1. Al₃ZnNi₆ [P2₁/m]: r2SCAN Ni 3d orbital occupancy per atom 8.9, DOS-weighted average of E − E_F over occupied Ni 3d states -2.06 eV, Zn 3d orbital occupancy per atom 9.9, DOS-weighted average of E − E_F over occupied Zn 3d states -7.57 eV, Al 3p orbital occupancy per atom 2.5, DOS-weighted average of E − E_F over occupied Al 3p states -4.42 eV